First-principles data

compound  space group  case  theory  result
GaNiHf  P$\bar{6}$2m  +3% [0001] uniaxial strain, lateral dimensions fixed  r2SCAN  mean distance to the nearest neighbour 2.572 Å; shortest distance from Ga to its first shell of neighbours 2.476 Å; longest distance from Ga to its first shell of neighbours 2.564 Å
C23H38N2O  C2  -  r2SCAN+rVV10  nearest neighbours (C–H) 1.09 Å; nearest neighbours (C–O) 1.23 Å; nearest neighbours (C–N) 1.38 Å; nearest neighbours (C–C) 1.51 Å
AuPt$_{3}$Ba$_{2}$Sb$_{4}$  P$\bar{4}$m2  -  r2SCAN+rVV10  interband ε2 (3 eV) 9.3; interband ε2 (5 eV) 7.5
Ga$_{8}$As$_{7}$P  F$\bar{4}$3m  $\mathrm{V_{P}}$ defect, at the allowed chemical potentials that minimize its formation energy  r2SCAN with HSE06 band edges  formation energy with Fermi level in mid gap 2.75 eV
In$_{3}$Fe$_{2}$Mn  Cmmm  -  r2SCAN  density of states within about 0.2 eV of the Fermi level 0.515 states/eV per atom; spin polarisation near the Fermi level -43.21 %; largest spin moment on one atom 3.544 μB
Cd$_{5}$Se$_{4}$S  Imm2  -  DD-r2SCANH with spin-orbit coupling  excess of the least direct gap over the band gap by DD-r2SCANH 0.00 eV
GaNi$_{9}$Y$_{2}$  Cmmm  -  r2SCAN  net moment 0.16 μB per atom
Cd2CoBr6  P-31m  -  r2SCAN+U+rVV10  mean spins with what they induce (Co) 3 μB